[DFT-r2SCAN] YRh2Sn in No. 139: states at the Fermi level = 0.34 per eV per atom
[r2SCAN+rVV10] amorphous 44SiO2–18.7La2O3–14.7Al2O3–22.7SrO (mol%) (remark: a learned potential made the glass): density = 4.093 g/cm³, Young's modulus = 74.2 GPa, mean coordination of the cations = 5.28, mean bond length = 2.170 Å, formation energy = -3.35 eV/atom
[r2SCAN+rVV10] Fr2NbIBr5 in No. 107: electrons per atom (filled shells, Nb 4d) = 3.7, electrons per atom (filled shells, I 5p) = 5.4, band centre from the valence band top (filled shells, I 5p) = -2.38 eV, electrons per atom (filled shells, Br 4p) = 5.4, band centre from the valence band top (filled shells, Br 4p) = -3.24 eV
[DFT-r2SCAN] NbV8W3 in P3m1: permittivity at 633 nm (ε1) = 8.5, permittivity at 633 nm (ε2) = 37
[DFT-r2SCAN] SrPt2InSn in No. 11, Mössbauer hyperfine parameters of 119Sn: isomer shift against CaSnO3 or SnO2 (Sn) = 1.68 mm/s, quadrupole splitting (Sn) = -0.45 mm/s, field gradient Vzz (Sn) = 4.77 ×10²¹ V/m², field gradient's asymmetry (Sn) = 0.95
[DFT-r2SCAN] ZrNb2AlC2 in No. 194: resistivity from phonons at 300 K (in the basal plane) = 14.20 μΩ cm, resistivity from phonons at 300 K (along c) = 66.82 μΩ cm, electron-phonon coupling constant λ = 0.275, electrons' mean free path at 300 K = 10.49 nm
[HSE06 + SOC] Bi3NbO7 in P-1, holes: Seebeck coefficient at 300 K (doping 1e+18 per cm³) = 590 μV/K, Seebeck coefficient at 300 K (doping 1e+19 per cm³) = 395 μV/K, Seebeck coefficient at 300 K (doping 1e+20 per cm³) = 216 μV/K, Seebeck coefficient at 300 K (doping 1e+21 per cm³) = 69 μV/K
[DFT-r2SCAN] BaNb2Xe5F22 in No. 69: static permittivity = 6
[r2SCAN+rVV10] Rb4Ag2SbAs in No. 38: shear modulus = 8.5 GPa, Young's modulus = 22.3 GPa, Poisson ratio = 0.32, density = 4.53 g/cm³, hydrostatic bulk modulus = 19.9 GPa, universal anisotropy index = 2.5
[r2SCAN+rVV10 with HSE06 band edges] ZnCN2(110) with a KF(100) overlayer: valence offset (film less substrate) = -1.24 eV, conduction offset (film less substrate) = 2.23 eV
[PET-OMAD-S (machine-learned potential)] AuIn2 in Fm-3m, -0.8% uniaxial strain along [111] (remark: without LO-TO splitting): top optical phonon = 120 cm⁻¹
[DFT-r2SCAN] LuFe2Si2 in I4/mmm, (103) surface, ending in Fe over Si: moment within spheres of topmost atoms (Fe) = 2.52 μB
[r2SCAN+rVV10] YbIn(110) on rhombohedral LaAlO3(11-20) (remark: this method failed a lab check: work of separation): work of separation = 1.98 J/m²
[r2SCAN+rVV10] C18H26Lu2N2O20 in No. 2: mean Bader charge (N) = -1.33 e, mean Bader charge (H) = 0.43 e, mean Bader charge (Lu) = 2.32 e, mean Bader charge (C) = 0.70 e, mean Bader charge (O) = -1.28 e
[r2SCAN+rVV10] CrPS4 in P-1: electrons per atom (filled shells, Cr 3d) = 4.7, band centre from the valence band top (filled shells, Cr 3d) = -2.08 eV, electrons per atom (filled shells, P 3p) = 2.8, electrons per atom (filled shells, S 3p) = 4.5, band centre from the valence band top (filled shells, S 3p) = -2.94 eV
[DFT-r2SCAN] Ti4FeRu in No. 38: shear modulus = 80.1 GPa, Young's modulus = 203 GPa, Poisson ratio = 0.27, density = 6.51 g/cm³, hydrostatic bulk modulus = 144 GPa, universal anisotropy index = 0.15
[DFT-r2SCAN] Mg2Ir12P7 in No. 174: mean Bader basin volume (Mg) = 5.7 Å³, mean Bader basin volume (Ir) = 17.2 Å³, mean Bader basin volume (P) = 12.2 Å³
[DFT-r2SCAN] HfZrC in No. 12: shear modulus = 61 GPa, Young's modulus = 159 GPa
[Stillinger-Weber (force field)] Zn4SSe2Te in No. 160: volume = 24 Å³ per atom
[DD-r2SCANH] K2PbAs2 in No. 72: calculated smallest direct gap = 1.349 eV
[DFT-r2SCAN] AcAsO in No. 63: unscreened plasma energy of free electrons = 3.45 eV, least unscreened plasma energy over polarisations = 0.31 eV, lowest plasmon = 2.09 eV, width of clear window above plasmon = 0.54 eV, sunlight absorbed by an opaque piece = 65 %, daylight through a 10 nm film = 89 %
[r2SCAN+U+rVV10 shifted to the HSE06 gap] FeHCl4 in No. 11: refractive index at long wavelengths = 1.77, electronic permittivity = 3.13, refractive index at 589 nm = 1.85, birefringence at long wavelengths = 0.120, birefringence at 589 nm = 0.167, Abbe number = 12
[a photodiode's simulation (drift-diffusion, with HSE06's gap and AMSET on r2SCAN's bands)] Ca2ZrO4 in No. 55: bandwidth-efficiency product = 0.00 GHz, quantum efficiency at 266 nm = 0.00 %
[the RPA on the spins' coupling (on r2SCAN+U's orbitals)] orthorhombic Ni3(AsO4)2 (remark: too small to rank the orders): lead of parallel spins by the RPA = -3 meV per magnetic atom